Calculated properties

Crystal  Space group  System  experimental value  Theory  Remark  Result
C12H4Cl8CrN2  C2/c  -  -  r2SCAN+rVV10  -  nearest neighbours (C–H) 1.08 Å; nearest neighbours (C–N) 1.35 Å; nearest neighbours (C–C) 1.38 Å; nearest neighbours (Cr–N) 1.63 Å; nearest neighbours (C–Cl) 1.71 Å; nearest neighbours (Cr–Cl) 2.15 Å
In4Te2S  Pnnm  temperature: 600, bands: hse06, doping: 19  -  Boltzmann transport with scattering in proportion to the density of states (r2SCAN's bands fitted to HSE06's, with spin-orbit coupling)  -  Seebeck coefficient with 10¹⁹ electrons per cm³ at 600 K, with scattering in proportion to the density of states -256 μV/K; Seebeck coefficient with 10¹⁹ holes per cm³ at 600 K, with scattering in proportion to the density of states 282 μV/K
antiperovskite SnBa3O  -  -  -  EV93  -  computed band gap 0.00 eV
gadolinium iridium silicide (GdIrSi)  Pnma  -  -  DFT-r2SCAN  -  states at the Fermi level 0.33 per eV per atom
lanthanum platinum rhodium germanide (LaPtRhGe2)  P4/nmm  (100) surface, 8.5 Å thick film  -  r2SCAN+SOC  -  surface energy 1.33 J/m²
Ca2HfZrO6  P21/c  interstitial H, in the growth that favours it most  -  r2SCAN with HSE06 band edges  further charges may be stable  formation energy with Fermi level at valence band top (charge +1) -2.03 eV; formation energy with Fermi level at valence band top (charge -1) 6.59 eV
Zr7In  Fm-3m  -  -  DFT-r2SCAN  -  unscreened plasma energy of free electrons 3.80 eV; lowest plasmon 16.00 eV; plasmonic quality −ε1/ε2 at 633 nm 0.42; sunlight absorbed by an opaque piece 36 %; daylight through a 10 nm film 29 %; mean interband ε2 from 800 to 2500 nm 52
Pm-3m K3OI(100) on P-3m1 Ge2Sb2Te5(0001)  -  -  -  r2SCAN+rVV10  -  work of separation 0.593 J/m²; shortest distance across 2.07 Å; interface dipole -2.01 eV
ZrP2S6  P42/m  holes in the valence band  -  r2SCAN with spin–orbit coupling  -  Seebeck coefficient at 900 K (doping 1e+18 per cm³) 723 μV/K; Seebeck coefficient at 900 K (doping 1e+19 per cm³) 525 μV/K; Seebeck coefficient at 900 K (doping 1e+20 per cm³) 327 μV/K; Seebeck coefficient at 900 K (doping 1e+21 per cm³) 133 μV/K
CoNi intermetallic  P-6m2  -  -  DFT-r2SCAN  -  elastic constant (C11) 380 GPa; elastic constant (C12) 182 GPa; elastic constant (C13) 125 GPa; elastic constant (C33) 409 GPa; elastic constant (C44) 84.8 GPa
magnesium gallium lead nitride (MgGa2PbN4)  I-42m  using the MgGa2SnN4 cell parameters  -  LC-ωPBE  -  computed band gap 6.81 eV
yttrium copper selenide (Y3CuSe2)  C2/m  -  -  DFT-r2SCAN  -  absorption of a small sphere in water (400 to 700 nm) 23 μm²/μm³; absorption of a small sphere in water (700 to 1350 nm) 11 μm²/μm³
NaCl-type SrSe  -  -  a = 6.23 Å (cF8)  HSE06+D3  -  lattice constant a 6.161 Å
Ta2PdSe2S4  C2/m  holes  -  HSE06 with spin–orbit coupling  -  Seebeck coefficient at 300 K (doping 1e+18 per cm³) -21 μV/K; Seebeck coefficient at 300 K (doping 1e+19 per cm³) -20 μV/K; Seebeck coefficient at 300 K (doping 1e+20 per cm³) -9 μV/K
BaAl2S4  P4/nbm  at 300 K  -  r2SCAN+rVV10  -  median speed (heat carriers along the best direction) 3.2 km/s; median lifetime (heat carriers along the best direction) 4.6 ps
Co–Nb–Ta–Fe glass (63 at.% Co, 20 at.% Nb, 10 at.% Ta and 7 at.% Fe)  -  -  -  DFT-r2SCAN  a learned potential made the glass  density 9.950 g/cm³; mean coordination 12.42; mean bond length 2.647 Å; formation energy 0.065 eV/atom
SrGdAl3O7  Cmm2  -  -  DFT-r2SCAN  -  mean spins with what they induce (Gd) 7 μB
YScNi2Al4 intermetallic  Amm2  -  -  DFT-r2SCAN  -  colour CIELAB (L*) 78; colour CIELAB (a*) -1; colour CIELAB (b*) 3; colour CIELAB (C*) 3
rhombohedral HgIn(01-12) deposited on orthorhombic ZrSi(001)  -  -  -  r2SCAN+rVV10  -  work of separation 1.82 J/m²; shortest distance across 2.75 Å; contact potential 0.47 eV
Mg6Se5S  C2/m  holes  -  HSE06 with spin–orbit coupling  -  highest power factor over relaxation time (300 K) 12 ×10¹⁰ W/(m K² s); highest power factor over relaxation time (600 K) 34 ×10¹⁰ W/(m K² s); highest power factor over relaxation time (900 K) 55 ×10¹⁰ W/(m K² s)
CuVP2O8  P21/m  T/K = 600  -  DFT-r2SCAN  -  frequency below which heat is carried in 100 nm grains (50%) 77 cm-1; frequency below which heat is carried in 100 nm grains (90%) 309 cm-1
Fe15Ge  Cmmm  -  -  DFT-r2SCAN  -  mean Bader basin volume (Fe) 11.6 Å³; mean Bader basin volume (Ge) 14.7 Å³
lanthanum copper gold silicide (La2CuAu3Si4)  P-4m2  -  -  DFT-r2SCAN  -  computed band gap with spin-orbit coupling 0.00 eV
copper palladium gallium oxide (CuPdGaO4)  Imma  -  -  r2SCAN+U  -  mean Bader charge (Cu) 0.88 e; mean Bader charge (Pd) 1.40 e; mean Bader charge (Ga) 1.97 e; mean Bader charge (O) -1.06 e